DFT results

formula & space group & functional & result \\
\hline
SnGeSi2O8 & P1 & r2SCAN & cell volume 200.2 Å³; number of formula units Z 1 \\
tetragonal CdBe$_3$O$_4$ & I$\bar{4}$2m & PBEsol+U & cell volume 140.0 Å³; number of formula units Z 2 \\
LiVTc2O6 & R3 & r²SCAN+U & cell volume (hexagonal axes) 310.2 Å³; number of atoms in the cell 30 \\
α-PbO2-type GeO$_2$ & - & r2SCAN & cell volume (12 atoms) 109.6 Å³ \\
tetragonal Al$_2$LiKSi$_2$ & P4mm & MACE-MPA-0 (machine-learned potential) & cell volume 139.3 Å³; number of formula units Z 1 \\
monoclinic CuK$_4$Rb$_{13}$C$_{18}$O$_{18}$N$_{18}$ & C2 & r2SCAN & cell volume 2282 Å³; number of atoms in the cell 144 \\
hexagonal WNbS$_2$Te$_2$ & P$\bar{6}$m2 & rev-vdW-DF2 & cell volume (Z = 1) 131.6 Å³ \\
CuNi2CrO6 & P-1 & r²SCAN+U & cell volume 421.6 Å³; number of formula units Z 4 \\
monoclinic AlKHF$_3$ & Cm & r²SCAN+rVV10 & cell volume 317.8 Å³; number of formula units Z 4 \\
orthorhombic CdBa$_2$As$_2$ & Ibam & HSE06 & cell volume 655.5 Å³; number of formula units Z 4 \\
AuBe5-type Ni$_5$Zr & - & PBE & cell volume 301.4 Å³; number of formula units Z 4; volume per atom 12.56 Å³ \\
cubic ZnAuLi$_6$ & Fm$\bar{3}$m & r2SCAN & cell volume 509.8 Å³; number of formula units Z 4 \\
orthorhombic SnHf$_2$SiO$_8$ & Imm2 & MACE-MPA-0 (machine-learned potential) & cell volume (24 atoms) 275.8 Å³; volume per atom 11.49 Å³ \\
orthorhombic Be$_3$FeB$_2$ & Imm2 & r2SCAN & cell volume (12 atoms) 82.08 Å³; volume per atom 6.840 Å³ \\
LaOsSbO & P4/nmm & r2SCAN & cell volume (Z = 2) 161.1 Å³; volume per atom 20.14 Å³ \\
cotunnite-type PbF$_2$ & - & PBE & cell volume 202.3 Å³; number of atoms in the cell 12 \\
tetragonal Pb$_5$S$_4$Te & I$\bar{4}$m2 & PBEsol & cell volume 738.8 Å³; number of atoms in the cell 20 \\
orthorhombic CdGeAs$_2$ & Fdd2 & PBE & cell volume (Z = 8) 840.4 Å³ \\
TiTaC & R3m & PET-OMat-S (machine-learned potential) & cell volume (hexagonal axes, 9 atoms) 122.7 Å³ \\
NdCr2Ge2N & P4/mmm & r2SCAN & cell volume (Z = 1) 94.02 Å³; volume per atom 15.67 Å³ \\
tetragonal NiCs$_2$Cl$_5$ & P4/mmm & HSE06 & cell volume 268.1 Å³; number of formula units Z 1 \\
tetragonal Pt$_5$TiP & P4/mmm & PET-OMat-S (machine-learned potential) & cell volume 108.2 Å³; number of formula units Z 1 \\
tetragonal Ru$_2$DyP$_2$ & I4/mmm & r2SCAN & cell volume (10 atoms) 154.9 Å³; volume per atom 15.49 Å³ \\
hexagonal Ga$_3$AsSb$_2$ & P6$_3$mc & HISS & cell volume (12 atoms) 315.3 Å³ \\
PdPtNi6 & P4/mmm & optB88-vdW & cell volume (8 atoms) 96.92 Å³; volume per atom 12.12 Å³ \\
orthorhombic CrTaN$_2$ & Imm2 & PBE & cell volume 77.62 Å³; number of formula units Z 2 \\
K2SeBr6 & Fm-3m & PET-OMAD-S (machine-learned potential) & cell volume (36 atoms) 1108 Å³ \\
tetragonal WSe$_3$ & P4/nmm & r²SCAN+rVV10 & cell volume (Z = 2) 267.8 Å³ \\
rhombohedral InYSe$_2$ & R$\bar{3}$m & r²SCAN+rVV10 & cell volume (hexagonal axes) 336.4 Å³; number of formula units Z 3; volume per atom 28.03 Å³ \\
orthorhombic In$_2$SeS & Pmn2$_1$ & SCAN+rVV10 & cell volume (8 atoms) 201.8 Å³ \\
trigonal Si$_8$GeC$_5$Sn$_2$ & P3m1 & r2SCAN & cell volume 247.1 Å³; number of atoms in the cell 16 \\
tetragonal Ag$_2$ZrSr & P4/mmm & HSE06 & cell volume 98.37 Å³; number of atoms in the cell 4 \\